Task: estimate the r2SCAN meta-GGA result for Pt₇Ca₂BaB₂ (R3̄m, rhombohedral).
Answer: barium electric field gradient (Vzz) 25.1 ×10²¹ V/m², EFG asymmetry parameter η at the Ba site 0.00, Ba quadrupolar coupling constant CQ (absolute value) 143 MHz, highest NQR transition frequency for Ba 71.7 MHz and calcium electric field gradient (Vzz) 0.04 ×10²¹ V/m²

Q: What does r2SCAN meta-GGA give for V₂GdK₃O₈ (P2₁/m, monoclinic)?
A: The gadolinium electric field gradient (Vzz) is -17.9 ×10²¹ V/m², the EFG asymmetry parameter η at the Gd site is 0.15, the Gd quadrupolar coupling constant CQ (absolute value) is 551 MHz and the highest NQR transition frequency for Gd is 277 MHz.

Q: What does r2SCAN meta-GGA give for AlNi₄Mg₃La₁₆ (R3m, rhombohedral)?
A: The magnesium electric field gradient (Vzz) is -0.08 ×10²¹ V/m², the EFG asymmetry parameter η at the Mg site is 0.68, the Mg quadrupolar coupling constant CQ (absolute value) is 0.379 MHz, the highest NQR transition frequency for Mg is 0.106 MHz, the aluminum electric field gradient (Vzz) is 0.36 ×10²¹ V/m² and the EFG asymmetry parameter η at the Al site is 0.00.

Task: estimate the r2SCAN+rVV10 result for ScPbRbCl₆ (P3̄1c, trigonal).
Answer: scandium electric field gradient (Vzz) -0.176 ×10²¹ V/m², EFG asymmetry parameter η at the Sc site 0.00, Sc quadrupolar coupling constant CQ (absolute value) 0.936 MHz, highest NQR transition frequency for Sc 0.201 MHz, chlorine electric field gradient (Vzz) -5.13 ×10²¹ V/m² and EFG asymmetry parameter η at the Cl site 0.61